{"compound": "NaTaF6", "space_group": "P42/mcm", "method": "GGA-PBEsol", "unit-cell volume (16 atoms) [Å³]": 226.3}
{"compound": "CrCo2Rh9", "space_group": "P4/mmm", "method": "r²SCAN", "conventional cell volume [Å³]": 160.2, "number of atoms in the cell": 12, "volume per atom [Å³]": 13.35}
{"compound": "CoMnF4", "space_group": "P2/m", "method": "r2SCAN+U", "unit cell volume [Å³]": 225.5, "number of formula units Z": 3, "volume per atom [Å³]": 12.53}
{"compound": "PdIn2", "space_group": "I4/mcm", "method": "mBEEF", "volume of the unit cell [Å³]": 244.3, "number of atoms in the cell": 12}
{"compound": "M'-type YTaO4", "method": "SevenNet-0+D3(BJ) (machine-learned potential)", "unit cell volume (12 atoms) [Å³]": 148.9}
{"compound": "CaAg7Ga5", "space_group": "Imm2", "method": "r²SCAN", "unit-cell volume [Å³]": 462.8, "number of atoms in the cell": 26, "volume per atom [Å³]": 17.80}
{"compound": "B3NPAs", "space_group": "P3m1", "method": "PET-OMat-S (machine-learned potential)", "unit cell volume (Z = 1) [Å³]": 63.58}
{"compound": "CaSnS3", "space_group": "C2/c", "method": "r2SCAN+rVV10", "volume of the conventional unit cell [Å³]": 1020, "number of formula units Z": 8}